Computed values

Compound  Space group  Method  Result
CuCdSe2  R3m  DFT-r2SCAN  cell volume V (hexagonal axes, Z = 3) 290.3 Å³
YBiO4  C2/c  SevenNet-l3i5 (machine-learned potential)  volume of the conventional unit cell 328.4 Å³; number of atoms in the cell 24
InNbP2Br2  Pm, no. 6  SevenNet-0+D3(BJ) (machine-learned potential)  cell volume V (Z = 1) 144.0 Å³; volume per atom 24.00 Å³
Mg2Ag3PdZn2  Fmmm  DFT-r2SCAN  cell volume (Z = 4) 515.6 Å³; volume per atom 16.11 Å³
Y16CuGa15O48  P-1, no. 2  r2SCANh  unit cell volume (Z = 1) 870.4 Å³
TiRu3Ga2  P4/mmm  DFT-r2SCAN  unit-cell volume 82.74 Å³; number of atoms in the cell 6
Zr3Ir2In3  P-62m, no. 189  DFT-PBEsol  conventional cell volume 157.6 Å³; number of formula units Z 1
MgZn6Se6Te  R3m, no. 160  DFT-r2SCAN  unit cell volume (hexagonal axes) 1010 Å³; number of atoms in the cell 42; volume per atom 24.06 Å³
Sc2GaN3  C2/m, no. 12  DFT-PBEsol  cell volume V 256.8 Å³; number of formula units Z 4
CaFeTeO6  P312, no. 149  r2SCAN+U  unit-cell volume (9 atoms) 114.0 Å³; volume per atom 12.67 Å³
dicalcium silicide (Ca2Si)  Fm-3m, no. 225  RPBE  unit cell volume (Z = 4) 378.9 Å³
Ga6Sb3Se2S  C2/m, no. 12  HISS  unit cell volume (24 atoms) 512.3 Å³
ordered W0.5Mo0.5Se2  Pmmn, no. 59  optB88-vdW  conventional cell volume 258.9 Å³; number of atoms in the cell 12; volume per atom 21.57 Å³
TiPtSi  Pnma  SevenNet-l3i5 (machine-learned potential)  conventional cell volume 180.0 Å³; number of formula units Z 4; volume per atom 15.00 Å³
Sr2N  R-3m  DFT-r2SCAN  unit cell volume (hexagonal axes, 9 atoms) 268.2 Å³
W2Co3Al  P4/mmm, no. 123  DFT-r2SCAN  cell volume (6 atoms) 73.77 Å³; volume per atom 12.30 Å³